DFT results

* LaAgOTe (P4/nmm), positive charge carriers (holes): HSE06 + SOC highest power factor normalised by the relaxation time at 300 K with a Seebeck coefficient of magnitude no less than 100 microvolts per K 3.5 ×10¹⁰ W/(m K² s), highest power factor normalised by the relaxation time at 600 K with a Seebeck coefficient of magnitude no less than 100 microvolts per K 12 ×10¹⁰ W/(m K² s)
* defect chalcopyrite mercury gallium telluride, conduction-band electrons: r²SCAN + SOC (remark: The undoped crystal's own electrons and holes change the coefficient by 10 μV/K or more up to 10¹⁸ per cm³ at 900 K, and the second set's often at heavier doping and lower temperature too. Those values hang on the gap, and on giving electrons and holes the same relaxation time. r2SCAN usually makes a gap too narrow. HSE06 gives these bands a gap of 1.25 eV) maximum power factor divided by relaxation time at 300 K 7.0 ×10¹⁰ W/(m K² s), maximum power factor divided by relaxation time at 600 K 21 ×10¹⁰ W/(m K² s), maximum power factor divided by relaxation time at 900 K 40 ×10¹⁰ W/(m K² s)
* AuSnAs (C2), conduction-band electrons: r²SCAN + SOC (remark: The undoped crystal's own electrons and holes change the coefficient by 10 μV/K or more up to 10¹⁹ per cm³ at 300 K, up to 10²⁰ at 600 K and up to 10²⁰ at 900 K, and the second set's often at heavier doping and lower temperature too. Those values hang on the gap, and on giving electrons and holes the same relaxation time. r2SCAN usually makes a gap too narrow. HSE06 gives these bands a gap of 0.14 eV) highest power factor normalised by the relaxation time at 300 K with a Seebeck coefficient of magnitude no less than 100 microvolts per K 21 ×10¹⁰ W/(m K² s)
* hexagonal samarium trihydride (P-3c1), conduction-band electrons: r²SCAN + SOC (remark: The undoped crystal's own electrons and holes change the coefficient by 10 μV/K or more up to 10¹⁸ per cm³ at 300 K, up to 10¹⁹ at 600 K and up to 10¹⁹ at 900 K, and the second set's often at heavier doping and lower temperature too. Those values, of which some even have their sign reversed, hang on the gap, and on giving electrons and holes the same relaxation time. r2SCAN usually makes a gap too narrow. In the DFT code and without spin-orbit coupling, HSE06 gives these bands a gap of 0.43 eV) maximum power factor divided by relaxation time at 300 K 2.8 ×10¹⁰ W/(m K² s), maximum power factor divided by relaxation time at 600 K 7.8 ×10¹⁰ W/(m K² s), maximum power factor divided by relaxation time at 900 K 14 ×10¹⁰ W/(m K² s)
* KH2PO4 (P-1), electrons: r²SCAN + SOC maximum power factor divided by relaxation time at 300 K 3.0 ×10¹⁰ W/(m K² s), maximum power factor divided by relaxation time at 600 K 8.5 ×10¹⁰ W/(m K² s), maximum power factor divided by relaxation time at 900 K 15 ×10¹⁰ W/(m K² s)
* SrSnS2 (P21/c), positive charge carriers (holes): HSE06 + SOC highest power factor normalised by the relaxation time at 300 K with a Seebeck coefficient of magnitude no less than 100 microvolts per K 4.3 ×10¹⁰ W/(m K² s), highest power factor normalised by the relaxation time at 600 K with a Seebeck coefficient of magnitude no less than 100 microvolts per K 13 ×10¹⁰ W/(m K² s)
* Ba4VN4 (P-1), holes: HSE06 + SOC maximum power factor divided by relaxation time at 300 K 9.1 ×10¹⁰ W/(m K² s), maximum power factor divided by relaxation time at 600 K 16 ×10¹⁰ W/(m K² s), maximum power factor divided by relaxation time at 900 K 17 ×10¹⁰ W/(m K² s)
* Ba2Ti4O9F2 (C2/m), electrons: HSE06 + SOC maximum power factor divided by relaxation time at 300 K 11 ×10¹⁰ W/(m K² s), maximum power factor divided by relaxation time at 600 K 16 ×10¹⁰ W/(m K² s), maximum power factor divided by relaxation time at 900 K 21 ×10¹⁰ W/(m K² s)
* SrZr(PO4)2 (P-1), positive charge carriers (holes): r²SCAN + SOC (remark: The holes are so heavy that they may hop rather than move in bands, which the calculation assumes) maximum power factor divided by relaxation time at 300 K 6.4 ×10¹⁰ W/(m K² s), maximum power factor divided by relaxation time at 600 K 12 ×10¹⁰ W/(m K² s), maximum power factor divided by relaxation time at 900 K 14 ×10¹⁰ W/(m K² s)
* KHgF3 (Pm-3m), positive charge carriers (holes): HSE06 + SOC maximum power factor divided by relaxation time at 300 K 35 ×10¹⁰ W/(m K² s), maximum power factor divided by relaxation time at 600 K 64 ×10¹⁰ W/(m K² s), maximum power factor divided by relaxation time at 900 K 91 ×10¹⁰ W/(m K² s)
* CaHfGe2O7 (C2), conduction-band electrons: HSE06 + SOC maximum power factor divided by relaxation time at 300 K 2.8 ×10¹⁰ W/(m K² s), maximum power factor divided by relaxation time at 600 K 7.6 ×10¹⁰ W/(m K² s), maximum power factor divided by relaxation time at 900 K 14 ×10¹⁰ W/(m K² s)
* kesterite-type copper zinc germanium sulfide, positive charge carriers (holes): HSE06 + SOC maximum power factor divided by relaxation time at 300 K 18 ×10¹⁰ W/(m K² s), maximum power factor divided by relaxation time at 600 K 47 ×10¹⁰ W/(m K² s), maximum power factor divided by relaxation time at 900 K 75 ×10¹⁰ W/(m K² s)
* BaSrCaMgSi2O8 (P3m1), electrons: r²SCAN + SOC highest power factor normalised by the relaxation time at 300 K with a Seebeck coefficient of magnitude no less than 100 microvolts per K 2.8 ×10¹⁰ W/(m K² s), highest power factor normalised by the relaxation time at 600 K with a Seebeck coefficient of magnitude no less than 100 microvolts per K 7.9 ×10¹⁰ W/(m K² s), highest power factor normalised by the relaxation time at 900 K with a Seebeck coefficient of magnitude no less than 100 microvolts per K 29 ×10¹⁰ W/(m K² s)
* LaAgZnAs2 (P3m1), positive charge carriers (holes): r²SCAN + SOC (remark: The undoped crystal's own electrons and holes change the coefficient by 10 μV/K or more up to 10¹⁸ per cm³ at 600 K and up to 10¹⁹ at 900 K, and the second set's often at heavier doping and lower temperature too. Those values hang on the gap, and on giving electrons and holes the same relaxation time. r2SCAN usually makes a gap too narrow. HSE06 gives these bands a gap of 0.71 eV) maximum power factor divided by relaxation time at 300 K 8.6 ×10¹⁰ W/(m K² s), maximum power factor divided by relaxation time at 600 K 30 ×10¹⁰ W/(m K² s), maximum power factor divided by relaxation time at 900 K 59 ×10¹⁰ W/(m K² s)
* Y3In3ZrSe8 (R-3m), holes: HSE06 + SOC maximum power factor divided by relaxation time at 300 K 2.3 ×10¹⁰ W/(m K² s), maximum power factor divided by relaxation time at 600 K 6.4 ×10¹⁰ W/(m K² s), maximum power factor divided by relaxation time at 900 K 11 ×10¹⁰ W/(m K² s)
* tetraindium tritelluride (In4Te3) (Pnnm), positive charge carriers (holes): r²SCAN + SOC (remark: The undoped crystal's own electrons and holes change the coefficient by 10 μV/K or more up to 10¹⁸ per cm³ at 600 K and up to 10¹⁹ at 900 K, and the second set's often at heavier doping and lower temperature too. Those values, of which some even have their sign reversed, hang on the gap, and on giving electrons and holes the same relaxation time. r2SCAN usually makes a gap too narrow. HSE06 gives these bands a gap of 0.44 eV) highest power factor normalised by the relaxation time at 300 K with a Seebeck coefficient of magnitude no less than 100 microvolts per K 2.6 ×10¹⁰ W/(m K² s)
* Sr2PdZrO6 (P21/c), conduction-band electrons: HSE06 + SOC maximum power factor divided by relaxation time at 300 K 37 ×10¹⁰ W/(m K² s), maximum power factor divided by relaxation time at 600 K 68 ×10¹⁰ W/(m K² s), maximum power factor divided by relaxation time at 900 K 92 ×10¹⁰ W/(m K² s)
* BaSr2Hf2O7 (I4/mmm), positive charge carriers (holes): HSE06 + SOC maximum power factor divided by relaxation time at 600 K 25 ×10¹⁰ W/(m K² s), maximum power factor divided by relaxation time at 900 K 34 ×10¹⁰ W/(m K² s)
* wurtzite indium nitride (P63mc), conduction-band electrons: r²SCAN + SOC (remark: The undoped crystal's own electrons and holes change the coefficient by 10 μV/K or more up to 10¹⁸ per cm³ at 600 K and up to 10¹⁹ at 900 K, and the second set's often at heavier doping and lower temperature too. Those values hang on the gap, and on giving electrons and holes the same relaxation time. r2SCAN usually makes a gap too narrow. HSE06 gives these bands a gap of 0.68 eV) maximum power factor divided by relaxation time at 300 K 0.50 ×10¹⁰ W/(m K² s), maximum power factor divided by relaxation time at 600 K 1.9 ×10¹⁰ W/(m K² s), maximum power factor divided by relaxation time at 900 K 3.9 ×10¹⁰ W/(m K² s)
* Sn5O6 (P21/c), conduction-band electrons: HSE06 + SOC maximum power factor divided by relaxation time at 300 K 8.0 ×10¹⁰ W/(m K² s), maximum power factor divided by relaxation time at 600 K 21 ×10¹⁰ W/(m K² s), maximum power factor divided by relaxation time at 900 K 35 ×10¹⁰ W/(m K² s)
* CaWON2 (P1), electrons: HSE06 + SOC highest power factor normalised by the relaxation time at 300 K with a Seebeck coefficient of magnitude no less than 100 microvolts per K 9.2 ×10¹⁰ W/(m K² s)
* SrCaTi2O6 (Pmc21), conduction-band electrons: HSE06 + SOC maximum power factor divided by relaxation time at 300 K 24 ×10¹⁰ W/(m K² s), maximum power factor divided by relaxation time at 600 K 63 ×10¹⁰ W/(m K² s), maximum power factor divided by relaxation time at 900 K 97 ×10¹⁰ W/(m K² s)
* PtIn6Ge2O9 (Fm-3m), positive charge carriers (holes): r²SCAN + SOC maximum power factor divided by relaxation time at 300 K 15 ×10¹⁰ W/(m K² s), maximum power factor divided by relaxation time at 600 K 17 ×10¹⁰ W/(m K² s), maximum power factor divided by relaxation time at 900 K 18 ×10¹⁰ W/(m K² s)
* Cd2GeAs4 (Pnma), positive charge carriers (holes): HSE06 + SOC maximum power factor divided by relaxation time at 300 K 6.6 ×10¹⁰ W/(m K² s), maximum power factor divided by relaxation time at 600 K 20 ×10¹⁰ W/(m K² s), maximum power factor divided by relaxation time at 900 K 33 ×10¹⁰ W/(m K² s)
* CuSnSeF (P4/nmm), conduction-band electrons: HSE06 + SOC maximum power factor divided by relaxation time at 300 K 13 ×10¹⁰ W/(m K² s), maximum power factor divided by relaxation time at 600 K 45 ×10¹⁰ W/(m K² s), maximum power factor divided by relaxation time at 900 K 84 ×10¹⁰ W/(m K² s)
* spinel titanium disulfide, conduction-band electrons: r²SCAN + SOC (remark: The undoped crystal's own electrons and holes change the coefficient by 10 μV/K or more up to 10¹⁹ per cm³ at 300 K, up to 10²⁰ at 600 K and up to 10²⁰ at 900 K, and the second set's often at heavier doping and lower temperature too. Those values, of which some even have their sign reversed, hang on the gap, and on giving electrons and holes the same relaxation time. r2SCAN usually makes a gap too narrow. HSE06 gives these bands a gap of 0.23 eV) maximum power factor divided by relaxation time at 300 K 4.1 ×10¹⁰ W/(m K² s), maximum power factor divided by relaxation time at 600 K 14 ×10¹⁰ W/(m K² s), maximum power factor divided by relaxation time at 900 K 28 ×10¹⁰ W/(m K² s)
* aluminum monoselenide (AlSe) (P63/mmc), conduction-band electrons: r²SCAN + SOC maximum power factor divided by relaxation time at 300 K 14 ×10¹⁰ W/(m K² s), maximum power factor divided by relaxation time at 600 K 38 ×10¹⁰ W/(m K² s), maximum power factor divided by relaxation time at 900 K 62 ×10¹⁰ W/(m K² s)
* SrHfTeO6 (P-31c), conduction-band electrons: r²SCAN + SOC highest power factor normalised by the relaxation time at 300 K with a Seebeck coefficient of magnitude no less than 100 microvolts per K 4.0 ×10¹⁰ W/(m K² s)
* 3R-MoSe2 (R3m), electrons: HSE06 + SOC maximum power factor divided by relaxation time at 300 K 29 ×10¹⁰ W/(m K² s), maximum power factor divided by relaxation time at 600 K 73 ×10¹⁰ W/(m K² s), maximum power factor divided by relaxation time at 900 K 110 ×10¹⁰ W/(m K² s)
* shirokshinite (KNaMg2Si4O10F2), positive charge carriers (holes): HSE06 + SOC (remark: The holes are so heavy that they may hop rather than move in bands, which the calculation assumes) maximum power factor divided by relaxation time at 300 K 5.3 ×10¹⁰ W/(m K² s), maximum power factor divided by relaxation time at 600 K 6.4 ×10¹⁰ W/(m K² s), maximum power factor divided by relaxation time at 900 K 8.5 ×10¹⁰ W/(m K² s)
* Al2AsP (I-42d), positive charge carriers (holes): HSE06 + SOC maximum power factor divided by relaxation time at 300 K 14 ×10¹⁰ W/(m K² s), maximum power factor divided by relaxation time at 600 K 48 ×10¹⁰ W/(m K² s), maximum power factor divided by relaxation time at 900 K 88 ×10¹⁰ W/(m K² s)
* lead tetraborate (PbB4O7) (Pmn21), conduction-band electrons: r²SCAN + SOC maximum power factor divided by relaxation time at 300 K 3.6 ×10¹⁰ W/(m K² s), maximum power factor divided by relaxation time at 600 K 8.5 ×10¹⁰ W/(m K² s), maximum power factor divided by relaxation time at 900 K 12 ×10¹⁰ W/(m K² s)